Ni$_{8}$Rh$_{2}$Zn [#12] by r²SCAN → distance to the convex hull 49 meV atom⁻¹, cohesive energy 4.54 eV per atom, N(E$_{F}$) 0.96 per eV per atom, Sommerfeld parameter γ from the bare DOS at E$_{F}$ 25.0 mJ/(mol K²), density 9.79 g/cm³